Calculated properties

orthorhombic YSc$_5$Rh$_6$ [Cmmm] | r2SCAN | formation energy: -1.0 eV per atom
As2O5 [P212121] | BEEF-vdW | formation energy: -1.0 eV per atom; vs lab value: formation enthalpy = -918 kJ/mol (298 K)
rhombohedral Ba$_8$Pt$_3$S [R$\bar{3}$m] | r2SCAN | formation energy: -0.9 eV per atom
monoclinic K$_2$Tl$_3$AgBr$_6$ [C2/m] | r2SCAN+rVV10 | formation energy: -1.2 eV per atom